Calculated properties

orthorhombic Al₅Mg₇Sr (space group No. 44)
functional: r2SCAN
resistivity times mean free path along worst axis: 20.0 ×10⁻¹⁶ Ω m²

MoPt2Au (space group P4/mmm)
functional: r2SCAN
resistivity times mean free path along worst axis: 11.5 ×10⁻¹⁶ Ω m²

rhombohedral K₄Np₃PaS₈ (space group No. 166)
functional: r2SCAN+rVV10
resistivity times mean free path along worst axis: 126 ×10⁻¹⁶ Ω m²
spin polarisation of current: 100 %

monoclinic Ca₇Mg₂Sr₂ (space group No. 12)
functional: r2SCAN
resistivity times mean free path along worst axis: 32.1 ×10⁻¹⁶ Ω m²

monoclinic As₄Hf₂Ni₃PdTi (space group No. 6)
functional: r2SCAN
resistivity times mean free path along worst axis: 146 ×10⁻¹⁶ Ω m²

La4IrAu2 (space group C2/m)
functional: r2SCAN
resistivity times mean free path along worst axis: 26.3 ×10⁻¹⁶ Ω m²
spin polarisation of current: 1 %

La2Rh12Si7 (space group P-6)
functional: r2SCAN
resistivity times mean free path along worst axis: 51.2 ×10⁻¹⁶ Ω m²

orthorhombic CuPd₂Pt (space group No. 63)
functional: r2SCAN
resistivity times mean free path along worst axis: 10.3 ×10⁻¹⁶ Ω m²
spin polarisation of current: 10 %

monoclinic AgCa₆In₅ (space group No. 10)
functional: r2SCAN
resistivity times mean free path along worst axis: 19.1 ×10⁻¹⁶ Ω m²

tetragonal BaIn₂NiPt (space group No. 129)
functional: r2SCAN
resistivity times mean free path along worst axis: 34.3 ×10⁻¹⁶ Ω m²

tetragonal Co₂HfIn (space group No. 123)
functional: r2SCAN
resistivity times mean free path along worst axis: 59.4 ×10⁻¹⁶ Ω m²

rhombohedral Au₂PdPt (space group No. 160)
functional: r2SCAN
resistivity times mean free path along worst axis: 15.9 ×10⁻¹⁶ Ω m²

triclinic BiFeOTe₂ (space group No. 1)
functional: r2SCAN
resistivity times mean free path along worst axis: 223 ×10⁻¹⁶ Ω m²

rhombohedral GeP (space group No. 166)
functional: r2SCAN+rVV10
resistivity times mean free path along worst axis: 457 ×10⁻¹⁶ Ω m²

hexagonal Au₂CuIn₃La₃ (space group No. 189)
functional: r2SCAN
resistivity times mean free path along worst axis: 40.9 ×10⁻¹⁶ Ω m²

monoclinic NiPdSb₆ (space group No. 12)
functional: r2SCAN+rVV10
resistivity times mean free path along worst axis: 19.2 ×10⁻¹⁶ Ω m²

orthorhombic LaNi₄Zn (space group No. 65)
functional: r2SCAN
resistivity times mean free path along worst axis: 13.1 ×10⁻¹⁶ Ω m²

Pd7P3 (space group R-3)
functional: r2SCAN
resistivity times mean free path along worst axis: 23.8 ×10⁻¹⁶ Ω m²

monoclinic Co₂Ir₂Rh₅ (space group No. 12)
functional: r2SCAN
resistivity times mean free path along worst axis: 14.1 ×10⁻¹⁶ Ω m²

Sc4Cu2AuAl (space group R-3m)
functional: r2SCAN
resistivity times mean free path along worst axis: 19.7 ×10⁻¹⁶ Ω m²

hexagonal AlEu₃MnS₇ (space group No. 173)
functional: r2SCAN
resistivity times mean free path along worst axis: 141 ×10⁻¹⁶ Ω m²
spin polarisation of current: 100 %

tetragonal InSn₄Sr₂Zn₃ (space group No. 115)
functional: r2SCAN
resistivity times mean free path along worst axis: 268 ×10⁻¹⁶ Ω m²

orthorhombic AgGa₃Sc₂ (space group No. 69)
functional: r2SCAN
resistivity times mean free path along worst axis: 27.7 ×10⁻¹⁶ Ω m²

tetragonal CrMg₂Rh₉ (space group No. 123)
functional: r2SCAN
resistivity times mean free path along worst axis: 13.7 ×10⁻¹⁶ Ω m²